First-principles data

Task: estimate the r²SCAN result for SrPdVO5 (strontium palladium vanadium oxide) (space group No. 2) (at 300 K).
Answer: lattice thermal conductivity 4.3 W/(m K), isotopically pure lattice thermal conductivity 4.3 W/(m K), lattice thermal conductivity in 100 nm grains 3.2 W/(m K), lattice thermal diffusivity 1.8 mm²/s, isochoric heat capacity 2.35 MJ/(m³ K) and heat capacity weighted anharmonic linewidth percent of frequency 2.5

Task: estimate the r2SCAN+rVV10 result for CaHI (space group P4/nmm) (at 300 K).
Answer: lattice thermal conductivity 3.6 W/(m K), isotopically pure lattice thermal conductivity 3.6 W/(m K), lattice thermal conductivity in 100 nm grains 2.4 W/(m K), lattice thermal diffusivity 2.8 mm²/s, isochoric heat capacity 1.29 MJ/(m³ K) and heat capacity weighted anharmonic linewidth percent of frequency 3.0

Q: What does r2SCAN+U give for Bi1 Cr1 Ge1 O6 (space group No. 102) (at 300 K)?
A: The lattice thermal conductivity is 16 W/(m K), the isotopically pure lattice thermal conductivity is 16 W/(m K), the lattice thermal conductivity in 100 nm grains is 8.4 W/(m K), the lattice thermal diffusivity is 5.8 mm²/s, the isochoric heat capacity is 2.79 MJ/(m³ K) and the heat capacity weighted anharmonic linewidth percent of frequency is 1.0.

Task: estimate the r²SCAN result for As1 Li1 O4 Rb2 (space group No. 36) (at 300 K).
Answer: lattice thermal conductivity 0.97 W/(m K), isotopically pure lattice thermal conductivity 0.98 W/(m K), lattice thermal conductivity in 100 nm grains 0.90 W/(m K), lattice thermal diffusivity 0.50 mm²/s, isochoric heat capacity 1.95 MJ/(m³ K) and heat capacity weighted anharmonic linewidth percent of frequency 5.2

Task: estimate the r2SCAN+rVV10 result for Bi1 Sb3 Se6 (space group No. 11) (at 300 K).
Answer: lattice thermal conductivity (a) 0.49 W/(m K), lattice thermal conductivity (b) 0.98 W/(m K) and lattice thermal conductivity (c) 0.23 W/(m K)

Q: What does r2SCAN+rVV10 give for ZnSnSbAs (space group I212121) (at 600 K)?
A: The lattice thermal conductivity (a) is 5.3 W/(m K), the lattice thermal conductivity (b) is 5.1 W/(m K) and the lattice thermal conductivity (c) is 4.8 W/(m K).

Q: What does r²SCAN give for post-perovskite CaPtO3 (at 300 K)?
A: The lattice thermal conductivity (a) is 47 W/(m K), the lattice thermal conductivity (b) is 12 W/(m K) and the lattice thermal conductivity (c) is 22 W/(m K).

Task: estimate the r²SCAN result for O4 Si1 Sm2 Te1 (space group No. 57) (at 600 K).
Answer: lattice thermal conductivity 1.5 W/(m K), isotopically pure lattice thermal conductivity 1.5 W/(m K), lattice thermal conductivity in 100 nm grains 1.3 W/(m K), lattice thermal diffusivity 0.60 mm²/s, isochoric heat capacity 2.46 MJ/(m³ K) and heat capacity weighted anharmonic linewidth percent of frequency 3.7

Task: estimate the r2SCAN+rVV10 result for Pt2SnSe6 (platinum tin selenide) (space group No. 12) (at 300 K).
Answer: lattice thermal conductivity 20 W/(m K), isotopically pure lattice thermal conductivity 20 W/(m K), lattice thermal conductivity in 100 nm grains 9.5 W/(m K), lattice thermal diffusivity 12 mm²/s, isochoric heat capacity 1.67 MJ/(m³ K) and heat capacity weighted anharmonic linewidth percent of frequency 0.46

Task: estimate the r2SCAN+rVV10 result for Ba2YInS5 (barium yttrium indium sulfide) (space group No. 36) (at 600 K).
Answer: lattice thermal conductivity (a) 1.9 W/(m K), lattice thermal conductivity (b) 0.66 W/(m K) and lattice thermal conductivity (c) 0.91 W/(m K)

Task: estimate the r²SCAN result for Cl4 Hg3 O1 (space group No. 198) (at 300 K).
Answer: lattice thermal conductivity 0.37 W/(m K), isotopically pure lattice thermal conductivity 0.37 W/(m K), lattice thermal conductivity in 100 nm grains 0.34 W/(m K), lattice thermal diffusivity 0.24 mm²/s, isochoric heat capacity 1.52 MJ/(m³ K) and heat capacity weighted anharmonic linewidth percent of frequency 7.9

Task: estimate the r²SCAN result for Mg6Sn2Si (magnesium tin silicide) (space group No. 71) (at 300 K).
Answer: lattice thermal conductivity (a) 5.2 W/(m K), lattice thermal conductivity (b) 4.8 W/(m K) and lattice thermal conductivity (c) 4.5 W/(m K)

Task: estimate the r2SCAN+rVV10 result for Ca4As2Te (space group Fd-3m) (at 300 K).
Answer: lattice thermal conductivity 3.1 W/(m K), isotopically pure lattice thermal conductivity 3.2 W/(m K), lattice thermal conductivity in 100 nm grains 2.2 W/(m K), lattice thermal diffusivity 2.7 mm²/s, isochoric heat capacity 1.14 MJ/(m³ K) and heat capacity weighted anharmonic linewidth percent of frequency 1.3

Task: estimate the r²SCAN result for dolomite-type MgSn(BO3)2 (at 300 K).
Answer: lattice thermal conductivity 16 W/(m K), isotopically pure lattice thermal conductivity 17 W/(m K), lattice thermal conductivity in 100 nm grains 9.2 W/(m K), lattice thermal diffusivity 6.0 mm²/s, isochoric heat capacity 2.64 MJ/(m³ K) and heat capacity weighted anharmonic linewidth percent of frequency 0.78

Task: estimate the r²SCAN result for Ca3Sn2O7 (calcium tin oxide) (space group No. 36) (at 600 K).
Answer: lattice thermal conductivity (a) 2.5 W/(m K), lattice thermal conductivity (b) 2.8 W/(m K) and lattice thermal conductivity (c) 2.9 W/(m K)

Task: estimate the r²SCAN result for BaCaPb intermetallic (space group No. 62) (at 300 K).
Answer: lattice thermal conductivity (a) 1.5 W/(m K), lattice thermal conductivity (b) 2.1 W/(m K) and lattice thermal conductivity (c) 1.6 W/(m K)

Task: estimate the r²SCAN result for As1 Gd1 O1 Zn1 (space group No. 129) (at 600 K).
Answer: lattice thermal conductivity 3.0 W/(m K), isotopically pure lattice thermal conductivity 3.0 W/(m K), lattice thermal conductivity in 100 nm grains 2.4 W/(m K), lattice thermal diffusivity 1.3 mm²/s, isochoric heat capacity 2.30 MJ/(m³ K) and heat capacity weighted anharmonic linewidth percent of frequency 4.6

Q: What does r²SCAN give for SrMn2P2 (strontium manganese phosphide) (space group No. 139) (at 300 K)?
A: The lattice thermal conductivity (a) is 6.5 W/(m K), the lattice thermal conductivity (b) is 6.5 W/(m K) and the lattice thermal conductivity (c) is 2.9 W/(m K).

Q: What does r²SCAN give for As3 Be2 P1 Sn2 (space group No. 5) (at 600 K)?
A: The lattice thermal conductivity is 11 W/(m K), the isotopically pure lattice thermal conductivity is 11 W/(m K), the lattice thermal conductivity in 100 nm grains is 4.6 W/(m K), the lattice thermal diffusivity is 5.8 mm²/s, the isochoric heat capacity is 1.84 MJ/(m³ K) and the heat capacity weighted anharmonic linewidth percent of frequency is 1.2.

Task: estimate the r²SCAN result for Ag1 O5 P1 Sn1 (space group No. 15) (at 600 K).
Answer: lattice thermal conductivity (a) 1.2 W/(m K), lattice thermal conductivity (b) 1.5 W/(m K) and lattice thermal conductivity (c) 1.3 W/(m K)

Task: estimate the r²SCAN result for Al7BN8 (space group Cm) (at 600 K).
Answer: lattice thermal conductivity 20 W/(m K), isotopically pure lattice thermal conductivity 20 W/(m K), lattice thermal conductivity in 100 nm grains 13 W/(m K), lattice thermal diffusivity 5.6 mm²/s, isochoric heat capacity 3.62 MJ/(m³ K) and heat capacity weighted anharmonic linewidth percent of frequency 1.4

Task: estimate the r2SCAN+rVV10 result for Ba2ScGaS5 (barium scandium gallium sulfide) (space group No. 36) (at 300 K).
Answer: lattice thermal conductivity 2.8 W/(m K), isotopically pure lattice thermal conductivity 2.8 W/(m K), lattice thermal conductivity in 100 nm grains 1.9 W/(m K), lattice thermal diffusivity 1.8 mm²/s, isochoric heat capacity 1.54 MJ/(m³ K) and heat capacity weighted anharmonic linewidth percent of frequency 1.6

Q: What does r2SCAN+U give for CaMn2O4 (calcium manganese oxide) (space group No. 57) (at 600 K)?
A: The lattice thermal conductivity (a) is 2.6 W/(m K), the lattice thermal conductivity (b) is 2.9 W/(m K) and the lattice thermal conductivity (c) is 4.1 W/(m K).

Task: estimate the r²SCAN result for Ca1 N1 O2 Ta1 (space group No. 26) (at 300 K).
Answer: lattice thermal conductivity 3.9 W/(m K), isotopically pure lattice thermal conductivity 3.9 W/(m K), lattice thermal conductivity in 100 nm grains 3.0 W/(m K), lattice thermal diffusivity 1.5 mm²/s, isochoric heat capacity 2.64 MJ/(m³ K) and heat capacity weighted anharmonic linewidth percent of frequency 2.5

Task: estimate the r2SCAN+rVV10 result for Sb1 Se3 Si1 (space group No. 148) (at 300 K).
Answer: lattice thermal conductivity (a) 2.3 W/(m K), lattice thermal conductivity (b) 2.3 W/(m K) and lattice thermal conductivity (c) 0.71 W/(m K)

In the lab, GaAs (F-43m) shows a thermal conductivity of 0.46 W/(cm K), or 46 W/(m K) (high resistivity). In the lab, GaAs (zincblende, F-43m) shows a thermal conductivity of 0.45 W/(cm K) (300 K).
Q: What does r²SCAN give for 2H-GaAs (at 300 K)?
A: The lattice thermal conductivity (a) is 39 W/(m K), the lattice thermal conductivity (b) is 39 W/(m K) and the lattice thermal conductivity (c) is 37 W/(m K).

Q: What does r²SCAN give for ZnZrNb2O8 (space group P2) (at 300 K)?
A: The lattice thermal conductivity is 3.3 W/(m K), the isotopically pure lattice thermal conductivity is 3.3 W/(m K), the lattice thermal conductivity in 100 nm grains is 2.7 W/(m K), the lattice thermal diffusivity is 1.2 mm²/s, the isochoric heat capacity is 2.71 MJ/(m³ K) and the heat capacity weighted anharmonic linewidth percent of frequency is 3.1.

Q: What does r2SCAN+rVV10 give for BaS2 (barium sulfide) (space group No. 15) (at 300 K)?
A: The lattice thermal conductivity is 3.3 W/(m K), the isotopically pure lattice thermal conductivity is 3.3 W/(m K), the lattice thermal conductivity in 100 nm grains is 2.3 W/(m K), the lattice thermal diffusivity is 2.5 mm²/s, the isochoric heat capacity is 1.32 MJ/(m³ K) and the heat capacity weighted anharmonic linewidth percent of frequency is 2.1.

Q: What does r2SCAN+rVV10 give for AgIn2AsTe2 (space group I-4m2) (at 300 K)?
A: The lattice thermal conductivity is 2.0 W/(m K), the isotopically pure lattice thermal conductivity is 2.0 W/(m K), the lattice thermal conductivity in 100 nm grains is 1.4 W/(m K), the lattice thermal diffusivity is 1.6 mm²/s, the isochoric heat capacity is 1.27 MJ/(m³ K) and the heat capacity weighted anharmonic linewidth percent of frequency is 4.7.

Q: What does r2SCAN+rVV10 give for HfZr3S8 (hafnium zirconium sulfide) (space group No. 166) (at 300 K)?
A: The lattice thermal conductivity is 7.5 W/(m K), the isotopically pure lattice thermal conductivity is 7.5 W/(m K), the lattice thermal conductivity in 100 nm grains is 3.7 W/(m K), the lattice thermal diffusivity is 4.7 mm²/s, the isochoric heat capacity is 1.60 MJ/(m³ K) and the heat capacity weighted anharmonic linewidth percent of frequency is 4.5.

Q: What does r²SCAN give for CsAlO2 (cesium aluminum oxide) (space group No. 227) (at 300 K)?
A: The lattice thermal conductivity is 4.9 W/(m K), the isotopically pure lattice thermal conductivity is 4.9 W/(m K), the lattice thermal conductivity in 100 nm grains is 4.7 W/(m K), the lattice thermal diffusivity is 2.6 mm²/s and the isochoric heat capacity is 1.89 MJ/(m³ K).

Task: estimate the r2SCAN+rVV10 result for Na2HfCl6 (sodium hafnium chloride) (space group No. 148) (at 300 K).
Answer: lattice thermal conductivity 1.1 W/(m K), isotopically pure lattice thermal conductivity 1.1 W/(m K), lattice thermal conductivity in 100 nm grains 0.95 W/(m K), lattice thermal diffusivity 0.70 mm²/s, isochoric heat capacity 1.54 MJ/(m³ K) and heat capacity weighted anharmonic linewidth percent of frequency 5.4